First-principles data

When amorphous Ti74Ba26 oxide is calculated with r²SCAN+rVV10 (remark: a learned potential made the glass), the ρ is 4.42 g/cc.